Computed values

compound & symmetry & theory & remark & result \\
\hline
β-quartz GeO$_2$ & - & PBEsol & - & unit cell volume 148.1 Å³; number of atoms in the cell 9 \\
La$_6$InGe$_2$S$_{14}$ & P3, no. 143 & r2SCAN & - & conventional cell volume (Z = 1) 554.5 Å³ \\
(Br$_2$)(NH$_3$)$_2$ & R$\bar{3}$m, no. 166 & r2SCAN+D4 & - & unit-cell volume (hexagonal axes) 375.6 Å³; number of formula units Z 3 \\
La$_2$VNiO$_6$ & R$\bar{3}$, no. 148 & r2SCAN & not the ground state & cell volume (hexagonal axes) 353.7 Å³; number of atoms in the cell 30 \\
scheelite SrWO$_4$ & I4$_1$/a, no. 88 & HSE06 & - & cell volume V (24 atoms) 355.4 Å³ \\
Nb$_2$MnRu & Fm$\bar{3}$m, no. 225 & LDA & - & cell volume V 229.6 Å³; number of formula units Z 4 \\
Hf3ZrS8 & R-3m & rev-vdW-DF2 & - & unit-cell volume (hexagonal axes, 36 atoms) 816.0 Å³ \\
IrPb & Cmcm, no. 63 & r2SCAN & - & unit cell volume 168.9 Å³; number of atoms in the cell 8 \\
YFe$_4$Si$_2$ & Pnnm, no. 58 & r2SCAN & - & cell volume V 198.9 Å³; number of atoms in the cell 14 \\
monoclinic Bi₂SeSTe & Cm & vdW-DF & - & cell volume 333.5 Å³; number of atoms in the cell 10 \\
Bi2Mn2Al2O9 & Pbam & PBE+U & - & unit-cell volume (30 atoms) 407.1 Å³ \\
lautite (CuAsS) & Pnma, no. 62 & r2SCAN & - & unit cell volume (Z = 4) 231.2 Å³; volume per atom 19.26 Å³ \\